Measurements on MgMnO3 (high-pressure phase) find a Curie-Weiss temperature of -36 K. Within r2SCAN+U, MgMnO₃ (Pnma, orthorhombic) is found to have a Néel temperature of 57 K, a magnetic transition temperature (MFA) of 75 K, a T_CW of 20 K, an energy width of the spin-wave spectrum of 19 meV, a maximum magnon velocity of 4.3 km s⁻¹ and a lowest magnon velocity of 2.4 km s⁻¹.
Sr₂Y₂Cu₂O₇ (Ima2, orthorhombic) was studied in DFT-r2SCAN, where its Néel temperature equals 222 K, its magnetic transition temperature (MFA) equals 379 K, its T_CW equals -329 K, its energy width of the spin-wave spectrum equals 437 meV and its maximum magnon velocity equals 130 km s⁻¹.
Within r2SCAN+U+rVV10, MoF5 (Pbcm) is found to have a Néel temperature of 5.1 K, a magnetic transition temperature (MFA) of 38 K, a T_CW of -38 K, an energy width of the spin-wave spectrum of 20 meV, a maximum magnon velocity of 8.5 km s⁻¹ and a lowest magnon velocity of 0.75 km s⁻¹.
Within DFT-r2SCAN, TlLa₂FeO₆ (P2₁/c, monoclinic) is found to have a Néel temperature of 53 K, a magnetic transition temperature (MFA) of 98 K, a T_CW of -195 K, an energy width of the spin-wave spectrum of 17 meV and a maximum magnon velocity of 11 km s⁻¹.
In experiments on Na2Ni3(PO4)2(OH)2 (C2/m), the Néel temperature is 33.4 K. Within r2SCAN+U, Na2Ni3(PO4)2(OH)2 (C2/m) is found to have a Néel temperature of 20 K, a magnetic transition temperature (MFA) of 42 K, a T_CW of 18 K, an energy width of the spin-wave spectrum of 20 meV and a maximum magnon velocity of 2.4 km s⁻¹.
Within DFT-r2SCAN, Y₃Co (Pnma, orthorhombic) (remark: With all its spins parallel, the crystal lies 19 meV per spin above this order in r2SCAN, which is far less than in the model. So its spins don't follow the model, and none of these values can be relied on) is found to have a Néel temperature of 141 K, a magnetic transition temperature (MFA) of 187 K, a T_CW of -135 K, an energy width of the spin-wave spectrum of 115 meV, a maximum magnon velocity of 52 km s⁻¹ and a lowest magnon velocity of 35 km s⁻¹.
Within DFT-r2SCAN, Y3Fe (Pnma) is found to have a Néel temperature of 299 K, a magnetic transition temperature (MFA) of 408 K, a T_CW of -335 K, an energy width of the spin-wave spectrum of 98 meV, a maximum magnon velocity of 44 km s⁻¹ and a lowest magnon velocity of 30 km s⁻¹.
Within r2SCAN+U+rVV10, CdFe₂I₈ (C2/m, monoclinic) is found to have a Néel temperature of 54 K, a magnetic transition temperature (MFA) of 89 K, a T_CW of -141 K and an energy width of the spin-wave spectrum of 11 meV.
Within DFT-r2SCAN, BaSrMnSe3 (Pnma) is found to have a Néel temperature of 27 K, a magnetic transition temperature (MFA) of 149 K and a T_CW of -191 K.
Rb₂Fe₄O₇ (P3̄1m, trigonal) was studied in DFT-r2SCAN, where its Néel temperature equals 912 K, its magnetic transition temperature (MFA) equals 1260 K, its T_CW equals -1180 K, its energy width of the spin-wave spectrum equals 165 meV and its maximum magnon velocity equals 39 km s⁻¹.
Within DFT-r2SCAN, Ra₂NiPoO₆ (R3̄m, rhombohedral) is found to have a Néel temperature of 50 K, a magnetic transition temperature (MFA) of 145 K, a T_CW of -283 K, an energy width of the spin-wave spectrum of 62 meV, a maximum magnon velocity of 32 km s⁻¹ and a lowest magnon velocity of 6.3 km s⁻¹.
KTlOs₂O₈ (C2/m, monoclinic) was studied in DFT-r2SCAN, where its Néel temperature equals 14 K, its magnetic transition temperature (MFA) equals 20 K, its T_CW equals -16 K, its energy width of the spin-wave spectrum equals 12 meV, its maximum magnon velocity equals 5.9 km s⁻¹ and its lowest magnon velocity equals 3.5 km s⁻¹.
Cs2TlNiOF5 (I4mm) was studied in r2SCAN+U, where its Néel temperature equals 35 K, its magnetic transition temperature (MFA) equals 46 K, its T_CW equals -51 K, its energy width of the spin-wave spectrum equals 12 meV, its maximum magnon velocity equals 7.9 km s⁻¹ and its lowest magnon velocity equals 5.8 km s⁻¹.
Na₃Cr₂H₉ (P3̄m1, trigonal) was studied in DFT-r2SCAN, where its Néel temperature equals 170 K, its magnetic transition temperature (MFA) equals 343 K, its T_CW equals -351 K, its energy width of the spin-wave spectrum equals 60 meV, its maximum magnon velocity equals 19 km s⁻¹ and its lowest magnon velocity equals 8.7 km s⁻¹.
Within DFT-r2SCAN, Mg14MnVO16 (Pmmm) is found to have a Néel temperature of 96 K, a magnetic transition temperature (MFA) of 244 K, a T_CW of -222 K, an energy width of the spin-wave spectrum of 47 meV and a maximum magnon velocity of 16 km s⁻¹.
Within DFT-r2SCAN, Cs₂RbCrH₆ (Fm3̄m, cubic) is found to have a Néel temperature of 2.1 K, a magnetic transition temperature (MFA) of 3.0 K, a T_CW of -5.0 K and an energy width of the spin-wave spectrum of 0.69 meV.
Within r2SCAN+rVV10, Rb₂TaCl₄F₂ (C2/m, monoclinic) is found to have a Néel temperature of 8.6 K, a magnetic transition temperature (MFA) of 21 K, a T_CW of -21 K, an energy width of the spin-wave spectrum of 11 meV and a maximum magnon velocity of 8.2 km s⁻¹.
Tl₃Mn₂Cl₇ (I4/mmm, tetragonal) was studied in r2SCAN+U+rVV10, where its Néel temperature equals 75 K, its magnetic transition temperature (MFA) equals 147 K, its T_CW equals -175 K, its energy width of the spin-wave spectrum equals 15 meV and its maximum magnon velocity equals 7.5 km s⁻¹.
KMn2O4 (P-1) was studied in r2SCAN+U, where its Néel temperature equals 61 K, its magnetic transition temperature (MFA) equals 188 K, its T_CW equals -20 K, its energy width of the spin-wave spectrum equals 40 meV and its maximum magnon velocity equals 3.4 km s⁻¹.
Within r2SCAN+U, Pb2V3O9 (Cc) is found to have a Néel temperature of 3.0 K, a magnetic transition temperature (MFA) of 7.3 K, a T_CW of -1.3 K, an energy width of the spin-wave spectrum of 5.3 meV and a maximum magnon velocity of 2.1 km s⁻¹.
Li₂Cu₅Si₄O₁₄ (P1̄, triclinic) was studied in r2SCAN+U, where its Néel temperature equals 20 K, its magnetic transition temperature (MFA) equals 38 K, its T_CW equals -15 K, its energy width of the spin-wave spectrum equals 25 meV, its maximum magnon velocity equals 5.6 km s⁻¹ and its lowest magnon velocity equals 1.3 km s⁻¹.
Within r2SCAN+U, MnGaNbO₆ (P4₂nm, tetragonal) is found to have a Néel temperature of 17 K, a magnetic transition temperature (MFA) of 23 K, a T_CW of 5.4 K, an energy width of the spin-wave spectrum of 5.8 meV and a maximum magnon velocity of 1.1 km s⁻¹.
La₂MnO₂Se₂ (P4̄m2, tetragonal) was studied in DFT-r2SCAN, where its Néel temperature equals 159 K, its magnetic transition temperature (MFA) equals 416 K, its T_CW equals -454 K, its energy width of the spin-wave spectrum equals 44 meV and its maximum magnon velocity equals 18 km s⁻¹.
Measurements on CoF2 (rutile, P42/mnm) find a Néel temperature of 37 K and a Curie-Weiss temperature of -50 K (Curie-Weiss fit above about 50 K). Within r2SCAN+U, fluorite-type CoF₂ is found to have a Néel temperature of 6.5 K, a magnetic transition temperature (MFA) of 17 K, a T_CW of -62 K, an energy width of the spin-wave spectrum of 4.2 meV and a maximum magnon velocity of 1.4 km s⁻¹.